First-principles data

chalcopyrite-ordered GaSb0.5As0.5, positive charge carriers (holes) / HSE06 + spin-orbit coupling / (PF/τ)_max (300 K, abs(S) ≥ 100 μV/K) 4.7 ×10¹⁰ W/(m K² s) / (PF/τ)_max (600 K, abs(S) ≥ 100 μV/K) 17 ×10¹⁰ W/(m K² s) / (PF/τ)_max (900 K, abs(S) ≥ 100 μV/K) 39 ×10¹⁰ W/(m K² s)